We ran rVV10 on AuSBr (P-1) and found that its unit-cell volume is 155.3 Å³, its number of atoms in the cell is 6 and its volume per atom is 25.88 Å³.
When dipotassium peroxide (K2O2) (Cmce) is calculated with r²SCAN, the unit-cell volume (Z = 4) is 300.6 Å³.